Calculated properties

r²SCAN+rVV10 gives orthorhombic CsPbBr3(010) deposited on cubic Si(100) a shortest interatomic distance across the interface of 2.30 Å and an interface dipole Δ of 0.893 eV.
r²SCAN+rVV10 predicts that orthorhombic BaPd(010) deposited on cubic FeSi(100) has a shortest interatomic distance across the interface of 2.72 Å and an interface dipole Δ of -2.49 eV.
r²SCAN+rVV10 predicts that NaTl-type LiGa(110) deposited on trigonal CuScS2(11-20) has a shortest interatomic distance across the interface of 2.29 Å and an interface dipole Δ of -0.17 eV.
r²SCAN+rVV10 gives SiO2(100) [P4_12_12] deposited on tetragonal RbN3(112) a shortest interatomic distance across the interface of 1.76 Å.
r²SCAN+rVV10 predicts that hexagonal Pt2Si3(10-10) deposited on tetragonal SrHBr(001) has a shortest interatomic distance across the interface of 2.58 Å and an interface dipole Δ of 0.575 eV.
r²SCAN+rVV10 predicts that hexagonal Pm(0001) deposited on tetragonal Ca3BN3(110) has a shortest interatomic distance across the interface of 2.34 Å and an interface dipole Δ of 1.82 eV.
r²SCAN+rVV10 predicts that cubic C(100) deposited on rhombohedral KErS2(10-11) has a shortest interatomic distance across the interface of 1.70 Å.
r²SCAN+rVV10 predicts that anti-Ruddlesden-Popper Ca4P2O(001) deposited on SiO2(001) [P4_12_12] has a shortest interatomic distance across the interface of 2.18 Å.
r²SCAN+rVV10 gives cubic AlP(110) deposited on rhombohedral BiAlO3(11-20) a shortest interatomic distance across the interface of 1.75 Å.
r²SCAN+rVV10 predicts that tetragonal MgF2(100) deposited on trigonal SiO2(10-11), fit 3 has a shortest interatomic distance across the interface of 1.61 Å.
r²SCAN+rVV10 predicts that P-3m1 Ni2In3(0001) on R-3c LaAlO3(01-12) has a shortest interatomic distance across the interface of 2.06 Å.
r²SCAN+rVV10 predicts that body-centered tetragonal In(110) deposited on rhombohedral InSe(0001) has a shortest interatomic distance across the interface of 3.40 Å and an interface dipole Δ of -0.24 eV.
r²SCAN+rVV10 gives monoclinic CaGa4O7(20-1) deposited on cubic Mg2Ge(111) a shortest interatomic distance across the interface of 1.97 Å.
r²SCAN+rVV10 predicts that P42/mnm MoO2(100) on Pnma NdScO3(001) has a shortest interatomic distance across the interface of 1.82 Å and an interface dipole Δ of 1.91 eV.
r²SCAN+rVV10 gives Pnma GdScO3(110) on P3221 SiO2(10-10) a shortest interatomic distance across the interface of 1.62 Å.
r²SCAN+rVV10 gives cubic Mo3Si(100) deposited on anti-Ruddlesden–Popper Ca4Bi2O(001) a shortest interatomic distance across the interface of 2.81 Å and an interface dipole Δ of 0.06 eV.